DFT (r2SCAN) predicts that Ba3SrCuO5 (Pmmn, #59) has an energy by which FM order is favored over the best competing order of -58 meV per magnetic atom.

r²SCAN+U gives Rb2MnBr6 (Fm-3m, #225) an energy by which FM order is favored over the best competing order of -5.2 meV per magnetic atom.

r²SCAN+U predicts that KPbFe2O3F3 (Pc, #7) has an energy by which FM order is favored over the best competing order of -275 meV per magnetic atom.

r²SCAN+U+rVV10 gives Mn2O3 (C2/c, #15) an energy by which FM order is favored over the best competing order of -32 meV per magnetic atom.